First-principles data

RhCr3Te8 (space group R-3m) / r2SCAN + SOC / orbital moments (spins along [0.15 −0.15 1], Cr): 0.004 μB / orbital moments (spins along [0.15 −0.15 1], Rh): 0.022 μB / orbital moments (spins along [1 −1 −0.07], Cr): 0.009 μB / orbital moments (spins along [1 −1 −0.07], Rh): -0.010 μB
Zr2In (space group C2/m) / r²SCAN / permittivity at 633 nm (ε1): 5.7 / permittivity at 633 nm (ε2): 24
In4La3Ca (space group P4/mmm) / r²SCAN / mean Bader basin volume (Ca): 15.2 Å³ / mean Bader basin volume (La): 26.5 Å³ / mean Bader basin volume (In): 36.8 Å³
BiIn2S (space group R-3m) / r²SCAN (remark: doubtful: it relaxed to a cell whose proportions differ from the given one's by over 8%) / elastic Debye temperature: 160.9 K
CuRbCl3 (space group C2/c), (0 0 1) slab, outermost layer Cl, subsurface Rb, from the bulk band edges / HSE06 / surface ionization energy: 7.05 eV
Al3Cu2Sr (space group P6/mmm) / PET-OMAD-S (machine-learned potential) / volume: 17.6 Å³/atom
CoP4O12 (space group C2/c) / r2SCAN+U / field gradient Vzz (Co): 17.8 ×10²¹ V/m² / field gradient's asymmetry (Co): 0.22 / quadrupole coupling size (Co): 181 MHz / highest NQR line (Co): 38.5 MHz
ordered Mg0.2Hg0.4Cd0.4Te (space group I-4m2) / r2SCAN+rVV10 / shear modulus: 13 GPa / Young's modulus: 36 GPa